DFT results

vdW-DF-cx gives NaBa3S3Br (R3m) a formation enthalpy of -2.00 eV atom⁻¹.

r²SCAN gives IrRu (P-3m1) a calculated E<sub>gap</sub> of 0.00 eV.

HSE06 with spin-orbit coupling predicts that TaCsI<sub>6</sub> (R-3) has a HSE06+SOC band gap of 1.24 eV, a HSE06 spin splitting at the valence band maximum of 0.000 meV, a HSE06 k-linear spin-splitting coefficient at the VBM of 0.00 eV Å, a Rashba character of the spin texture around the valence band maximum in HSE06 of 0.0 %, a CBM spin splitting (HSE06) of 0.000 meV and a CBM k-linear spin-splitting strength (HSE06+SOC) of 0.00 eV Å.

r2SCAN+rVV10 predicts that Al<sub>2</sub>NaRbSe<sub>4</sub> (I422) has a theoretical density of 3.92 g cm⁻³, an energy relative to competing phases of 50 meV per atom and a cohesive energy E<sub>c</sub> of 3.77 eV atom⁻¹.